O14Sr5W3 (001) surface (space group Cc, No. 9), Sr termination above Sr and O, from the bulk band edges
functional: r2SCAN meta-GGA
surface ionisation energy: 3.50 eV

BiLa4S2Se (space group P2/m, No. 10)
functional: r²SCAN+rVV10
reflectance trough wavelength: 670 nm
dip reflectivity R_dip: 19 %

NiYZr2 (space group P4mm, No. 99)
functional: r2SCAN meta-GGA
compression modulus: 83 GPa

MgSc2Sn (space group P4/mmm, No. 123)
functional: r2SCAN meta-GGA
normalized volume derivative of the magnetic moment, (V/M)(dM/dV): 0.62
K: 66.2 GPa

Cs2SrBr2Cl2 (space group I4/mmm)
functional: r²SCAN+rVV10
m_e*: 0.41 mₑ

O13V6 (012) surface (space group Fmmm, No. 69), VO termination above O and VO
functional: r2SCAN meta-GGA
atom-projected moment m of the V atoms closest to the surface: 0.73 μB

BeCl6GeNa2 (space group R3, No. 146)
functional: HSE06 hybrid DFT
calculated minimum direct band gap: 5.30 eV
calculated SOC-corrected band gap: 5.21 eV

Ca2Ge5Ir3 (space group Ibam, No. 72)
functional: r2SCAN meta-GGA
absorptive part of the interband relative permittivity at 3 eV: 12
absorptive part of the interband relative permittivity at 5 eV: 11

ErLiO8W2 (space group P2/c, No. 13)
functional: HSE06 hybrid DFT
remark: 4f levels left out
calculated band-gap energy: 5.08 eV

ordered Hf0.75Ti0.25O2 (space group I-42m, No. 121), mobile holes (h⁺)
functional: HSE06 + spin-orbit coupling
Seebeck coefficient (1e+18 cm⁻³ doping, 300 K): 649 μV K⁻¹
Seebeck coefficient (1e+19 cm⁻³ doping, 300 K): 452 μV K⁻¹
Seebeck coefficient (1e+20 cm⁻³ doping, 300 K): 264 μV K⁻¹
Seebeck coefficient (1e+21 cm⁻³ doping, 300 K): 135 μV K⁻¹

Sn3S5Se (space group Cm)
functional: HSE06+D3(BJ)
V/N: 22.3 Å3/atom

YPd2Sn (space group P21/m)
functional: r2SCAN meta-GGA
real permittivity ε′ at 633 nm: -5.4
imaginary part of the dielectric function at 633 nm: 11

Zr2Ni2AlBi (space group I-42d)
functional: r2SCAN meta-GGA
directionally averaged high-frequency permittivity: 20.72

CaO11Ti5 (space group Pnma, No. 62)
functional: r2SCAN meta-GGA
shear elastic modulus: 74 GPa
E: 194 GPa

Ba2HfNbTe6 (space group P-1, No. 2)
functional: r²SCAN+rVV10
V/N: 33.9 Å3/atom

Cu2MgGeO4 (space group P2/m), temperature: 300
functional: HSE06 hybrid DFT
maximum directional lattice thermal conductivity κ_lat at T = 300 K (BTE with HSE06 force constants): 42.53 W m⁻¹ K⁻¹
HSE06-BTE average κ_lat at 300 K with no isotope scattering: 27.30 W m⁻¹ K⁻¹
Γ_4ph/Γ_total of heat-carrying modes (300 K, BTE, HSE06): 10.3 %
phonon mean free path at which the normalized cumulative κ_L reaches 0.5 (BTE with HSE06, T = 300 K): 125.0 nm
κ_lat (a axis, 300 K, HSE06 BTE): 16.30 W m⁻¹ K⁻¹
lattice thermal conductivity κ_b at 300 K from HSE06 BTE calculations: 20.96 W m⁻¹ K⁻¹